DFT results

We ran r²SCAN on Mg2SnZnO4 (space group P4/mmm) and found that its conventional cell volume (Z = 1) is 92.81 Å³.
We ran r²SCAN on O20Sn9Ti (space group C2/m, #12) and found that its unit-cell volume is 715.2 Å³ and its number of formula units Z is 2.
We ran HISS on AlMg6Sn (space group Amm2, #38) and found that its conventional cell volume (Z = 2) is 350.5 Å³.
We ran GGA-PBEsol on HfGeSe4 (space group I41/a) and found that its volume of the conventional unit cell is 534.5 Å³ and its number of formula units Z is 4.